Simulation summary

| crystal | symmetry | method | result |
|---|---|---|---|
| SrNi(SO₄)₂ | R3̄ | r2SCAN+U | energy above hull 23 meV/atom; density 4.04 g/cm³ |
| Ho3SbO3 | C2/m | r2SCAN | field gradient Vzz (Sb) 3.83 ×10²¹ V/m²; field gradient's asymmetry (Sb) 0.27; quadrupole coupling size (Sb) 50.3 MHz; highest NQR line (Sb) 14.9 MHz |